{"formula": "hexagonal MoC (10-11)/tetragonal SnO (001) interface", "xc": "r2SCAN+rVV10", "minimum interfacial distance [Å]": 2.73, "interface dipole [eV]": 0.0730}